DFT results

| Compound | Symmetry | Theory | Unit cell volume (4 atoms) [Å³] |
|---|---|---|---|
| Ga2NSb | P3m1 | DFT-PBE | 79.66 |